Calculated properties

formula  space group  system  functional  remark  relative energy taking the P3m1 atomic ordering with 20% unlike-species pairs as zero [meV per atom]
CdMg2ZnS4  P3m1  P3m1 order with 30% unlike pairs  BLYP  doubtful: it includes the strain energy of another functional's geometry  -0.329